MgHgTe2 in R3m
functional: r2SCANh, of the electrons alone, at long wavelengths
birefringence: 0.173
refractive index: 2.790

monoclinic TiGeO4 in P2/c
functional: r2SCAN, of the electrons alone, at long wavelengths
birefringence: 0.123
refractive index: 2.345